{"formula": "Ti2Ir2Cu2GaAl", "sg": "P-4m2, no. 115", "xc": "r2SCAN", "first-neighbor distance r(Ir–Al) [Å]": 2.61, "first-neighbor distance r(Ti–Ir) [Å]": 2.61, "first-neighbor distance r(Ti–Cu) [Å]": 2.62, "first-neighbor distance r(Cu–Ga) [Å]": 2.63}